Compound  Symmetry  System  Method  Remark  Result
LiCuP3O9  P-1  -  r2SCAN+U  -  energy above hull 11 meV/atom; density 3.03 g/cm³
ZrTiCu  P4/mmm, #123  -  DFT-r2SCAN  -  reflectance (450 nm) 61 %; reflectance (550 nm) 62 %; reflectance (633 nm) 62 %; reflectance (650 nm) 63 %
Ag2MgFeF7  Imma  -  DFT-HSE06  -  calculated band gap 3.51 eV
KTlCl4  I4_1/a, #88  hole transport  r2SCAN + SOC  The holes are so heavy that they may hop rather than move in bands, which the calculation assumes  Seebeck coefficient at 600 K (doping 1e+18 per cm³) 821 μV/K; Seebeck coefficient at 600 K (doping 1e+19 per cm³) 622 μV/K; Seebeck coefficient at 600 K (doping 1e+20 per cm³) 424 μV/K; Seebeck coefficient at 600 K (doping 1e+21 per cm³) 227 μV/K